Simulation summary

Within DFT-r2SCAN, tetragonal Fe3Ni2Pt in #123 (remark: another spin order may be lower) is found to have a magnetic moment of 10.66 μB/formula unit.

K5In2SbTe4S4 in P-42m was studied in r2SCAN+rVV10, where its magnetic moment equals 0.00 μB/formula unit.

Within DFT-r2SCAN, orthorhombic Ge7Y3 in #65 is found to have a magnetic moment of 0.00 μB/formula unit.

KBe2PS in I4mm was studied in DFT-r2SCAN, where its magnetic moment equals 0.00 μB/formula unit.

Within r2SCAN+rVV10, D03 TaW3 is found to have a magnetic moment of 0.00 μB/formula unit.

Within DFT-r2SCAN, hexagonal Ag3SbSr2 in #187 is found to have a magnetic moment of 0.00 μB/formula unit.

Within r2SCAN+rVV10, orthorhombic Al2F8O2 in #71 is found to have a magnetic moment of 0.00 μB/formula unit.

CsCoCrSe2 in I-4m2 was studied in DFT-r2SCAN, where its magnetic moment equals 2.0 μB/formula unit.

Within r2SCAN+rVV10, Ba2HfTiO6 in Fm-3m is found to have a magnetic moment of 0.00 μB/formula unit.

Within DFT-r2SCAN, hexagonal CuHf2Mg2P4 in #187 is found to have a magnetic moment of 0.00 μB/formula unit.

Within DFT-r2SCAN, trigonal CrIrO6Sr in #149 is found to have a magnetic moment of 0.00 μB/formula unit.

trigonal Cl6K2Pu in #164 was studied in DFT-PBEsol (remark: another spin order may be lower), where its magnetic moment equals 4.00 μB/formula unit.

Within DFT-r2SCAN, orthorhombic CuPd3 in #44 is found to have a magnetic moment of 0.69 μB/formula unit.

rhombohedral Co3Fe2Mn2 in #160 was studied in DFT-PBEsol (remark: another spin order may be lower), where its magnetic moment equals 8.37 μB/formula unit.

Within LAK, CuCrS2 in R3m (remark: other calculations of this phase find no net moment) is found to have a magnetic moment of 3.0 μB/formula unit.

Mo2B3 in P63/mmc was studied in DFT-r2SCAN, where its magnetic moment equals 0.00 μB/formula unit.

orthorhombic CsF6HgV in #74 was studied in DFT-r2SCAN, where its magnetic moment equals 0.00 μB/formula unit.

Within r2SCAN+rVV10, cubic Mg12ReTe16Zn3 in #217 is found to have a magnetic moment of 0.00 μB/formula unit.

triclinic Co2F12Na5 in #1 was studied in r2SCAN+U (remark: the magnetic order is undecided), where its magnetic moment equals 3.00 μB/formula unit.

ScSn3 in Pm-3m was studied in DFT-r2SCAN, where its magnetic moment equals 0.00 μB/formula unit.

AgCoTe4 in P21/c was studied in r2SCAN+rVV10, where its magnetic moment equals 0.42 μB/formula unit.

Within DFT-r2SCAN, Rb2CdO2 in Pbcn is found to have a magnetic moment of 0.00 μB/formula unit.

cubic cesium cadmium chloride in #221 was studied in DFT-r2SCAN, where its magnetic moment equals 0.00 μB/formula unit.

Within PBE+U, orthorhombic CaMn3O12Pt4 in #71 (remark: another spin order may be lower) is found to have a magnetic moment of 4.96 μB/formula unit.

Within r2SCAN+rVV10, monoclinic CaHf4O12Sr3 in #6 is found to have a magnetic moment of 0.00 μB/formula unit.

WTeBr4 in Cc was studied in r2SCAN+rVV10, where its magnetic moment equals 0.00 μB/formula unit.

tetragonal AgMn2Zn in #123 was studied in LDA (VWN) (remark: not the ground state), where its magnetic moment equals 6.89 μB/formula unit.

cubic neodymium orthoferrite in #221 was studied in DFT-PBEsol (remark: not the ground state), where its magnetic moment equals 5.98 μB/formula unit.

monoclinic Br3IZr2 in #11 was studied in r2SCAN+rVV10, where its magnetic moment equals 0.00 μB/formula unit.

Within DFT-PBEsol, tetragonal Co2MgTa in #123 (remark: other calculations of this phase find no net moment) is found to have a magnetic moment of 0.63 μB/formula unit.

orthorhombic BaCaO4Si in #19 was studied in DFT-r2SCAN, where its magnetic moment equals 0.00 μB/formula unit.

Cr2NiPtN in P4/mmm was studied in DFT-r2SCAN (remark: another spin order may be lower), where its magnetic moment equals 6.53 μB/formula unit.